| Formula | Space group | System | Functional | Remark | Heat of solution from its element [eV] |
|---|---|---|---|---|---|
| rock-salt TaN | - | dilute substitutional vanadium on the Ta site | DFT-r2SCAN | with a chemical potential of -0.6 eV for the replaced atom | -1.66 |
| LaIrIn2 | Cmcm, No. 63 | Si in dilute solid solution | DFT-r2SCAN | it replaces In; with a chemical potential of -0.48 eV for the replaced atom | -0.35 |